Task: estimate the r2SCAN result for YAl6 (P4/nbm).
Answer: Y 4d PDOS at E_F (states/eV/Y atom) 0.32 and Al 3p PDOS at E_F (states/eV/Al atom) 0.13